OFR2 gives Ta3NbTi2C6 [P3m1, #156] a conventional cell volume of 129.5 Å³ and a number of formula units Z of 1. r²SCAN gives 2H-cadmium diiodide [P-3m1, #164] a volume of the conventional unit cell (Z = 1) of 114.7 Å³. r2SCAN+rVV10 gives RbHIBr [Ima2, #46] a unit cell volume of 528.0 Å³, a number of formula units Z of 4 and a volume per atom of 33.00 Å³. PBE+D3 gives SnCdO2 [P4mm, #99] a unit cell volume (4 atoms) of 72.74 Å³. PET-OMAD-S (machine-learned potential) predicts that double perovskite strontium aluminum tantalate [Fm-3m, #225] has a conventional cell volume of 469.3 Å³, a number of atoms in the cell of 40 and a volume per atom of 11.73 Å³. r²SCAN gives Mg2Ni3Si5 [Cmc21, #36] a cell volume (Z = 4) of 539.2 Å³. r²SCAN predicts that Ni2CuSi2 [P21/m, #11] has a volume of the unit cell of 478.8 Å³ and a number of formula units Z of 8. MACE-MPA-0 (machine-learned potential) predicts that Cd2In2AlGaO8 [R3m, #160] has a unit cell volume (hexagonal axes, 42 atoms) of 546.1 Å³ and a volume per atom of 13.00 Å³. HSE03 predicts that Sc3AsSe2 [C2/m, #12] has a unit cell volume (12 atoms) of 243.6 Å³. r2SCAN+rVV10 gives Re2MoTe6 [P-6m2, #187] a unit cell volume (Z = 1) of 245.3 Å³. PBEsol gives MgCdZn3O5 [Cm, #8] a volume of the unit cell (20 atoms) of 252.2 Å³. r²SCAN gives Sr2PdPtN [P4/mmm, #123] a unit cell volume of 109.5 Å³ and a number of atoms in the cell of 5. r2SCAN+rVV10 gives CaPb3Te4 [R-3m, #166] a cell volume V (hexagonal axes, Z = 3) of 811.0 Å³ and a volume per atom of 33.79 Å³. PBEsol predicts that green phase BaSm2CuO5 has a unit cell volume (36 atoms) of 508.7 Å³. rVV10 gives Zr4P2Se3S [Pm, #6] a unit-cell volume of 225.0 Å³ and a number of atoms in the cell of 10. r2SCANh predicts that SbAsSe3 [Pnma] has a unit cell volume of 546.2 Å³ and a number of atoms in the cell of 20.